Simulation summary

Calculations on TiYO₃ (Cc) (at a temperature of 600 K) with r2SCAN+U yield a frequency ω at which the normalized cumulative κ_L reaches 50% of 62 1/cm and a frequency ω at which the normalized cumulative κ_L reaches 90% of 172 1/cm.
Calculations on SnZnSbP (Cc) (at a temperature of 600 K) with r2SCAN+rVV10 yield a frequency ω at which the normalized cumulative κ_L reaches 50% of 39 1/cm and a frequency ω at which the normalized cumulative κ_L reaches 90% of 82 1/cm.
With DFT-r2SCAN, we obtain for Cr₈Mn₃ZnS₁₆ (R3m) (at a temperature of 300 K) a frequency ω at which the normalized cumulative κ_L reaches 50% of 66 1/cm and a frequency ω at which the normalized cumulative κ_L reaches 90% of 133 1/cm.
Calculations on MgCsH₃ (R3̄m) (at a temperature of 300 K) with DFT-r2SCAN yield a frequency ω at which the normalized cumulative κ_L reaches 50% of 38 1/cm and a frequency ω at which the normalized cumulative κ_L reaches 90% of 71 1/cm.
Calculations on Sr3CaPtO6 (R-3c) (at 300 K) with DFT-r2SCAN yield a frequency ω at which the normalized cumulative κ_L reaches 50% of 73 1/cm and a frequency ω at which the normalized cumulative κ_L reaches 90% of 152 1/cm.
Calculations on spinel Sc₂MnSe₄ (at a temperature of 300 K) with DFT-r2SCAN yield a frequency ω at which the normalized cumulative κ_L reaches 50% of 38 1/cm and a frequency ω at which the normalized cumulative κ_L reaches 90% of 105 1/cm.
With DFT-r2SCAN, we obtain for Mg₂BaS₃ (Immm) (at a temperature of 600 K) a frequency ω at which the normalized cumulative κ_L reaches 50% of 67 1/cm and a frequency ω at which the normalized cumulative κ_L reaches 90% of 252 1/cm.
Calculations on Pd₂BaO₃ (I4₁/amd) (at a temperature of 300 K) with DFT-r2SCAN yield a frequency ω at which the normalized cumulative κ_L reaches 50% of 90 1/cm and a frequency ω at which the normalized cumulative κ_L reaches 90% of 285 1/cm.
Calculations on ordered Ga₀.₂₅Al₀.₇₅N (P4̄3m) (at a temperature of 300 K) with DFT-r2SCAN yield a frequency ω at which the normalized cumulative κ_L reaches 50% of 130 1/cm and a frequency ω at which the normalized cumulative κ_L reaches 90% of 328 1/cm.
Calculations on Zr₃Gd₄O₁₂ (P1) (at a temperature of 300 K) with DFT-r2SCAN yield a frequency ω at which the normalized cumulative κ_L reaches 50% of 49 1/cm and a frequency ω at which the normalized cumulative κ_L reaches 90% of 146 1/cm.
Calculations on In₂Li₂SiS₆ (Cc) (at a temperature of 300 K) with DFT-r2SCAN yield a frequency ω at which the normalized cumulative κ_L reaches 50% of 31 1/cm and a frequency ω at which the normalized cumulative κ_L reaches 90% of 67 1/cm.
With DFT-r2SCAN, we obtain for La2MgSiO6 (R-3) (at 600 K) a frequency ω at which the normalized cumulative κ_L reaches 50% of 123 1/cm and a frequency ω at which the normalized cumulative κ_L reaches 90% of 542 1/cm.
With DFT-r2SCAN, we obtain for Al₂MgS₄ (Pnma) (at a temperature of 300 K) a frequency ω at which the normalized cumulative κ_L reaches 50% of 73 1/cm and a frequency ω at which the normalized cumulative κ_L reaches 90% of 197 1/cm.
With DFT-r2SCAN, we obtain for Rh2O3(II)-type Al₂O₃ (at a temperature of 300 K) a frequency ω at which the normalized cumulative κ_L reaches 50% of 163 1/cm and a frequency ω at which the normalized cumulative κ_L reaches 90% of 400 1/cm.
Calculations on MoSrSbO₆ (P3̄1c) (at a temperature of 600 K) with r2SCAN+U yield a frequency ω at which the normalized cumulative κ_L reaches 50% of 57 1/cm and a frequency ω at which the normalized cumulative κ_L reaches 90% of 218 1/cm.
With DFT-r2SCAN, we obtain for wurtzite-derived TiZnN₂ (at a temperature of 600 K) a frequency ω at which the normalized cumulative κ_L reaches 50% of 63 1/cm and a frequency ω at which the normalized cumulative κ_L reaches 90% of 124 1/cm.
Calculations on Th₂N₂Se (P3̄m1) (at a temperature of 600 K) with DFT-r2SCAN yield a frequency ω at which the normalized cumulative κ_L reaches 50% of 73 1/cm and a frequency ω at which the normalized cumulative κ_L reaches 90% of 124 1/cm.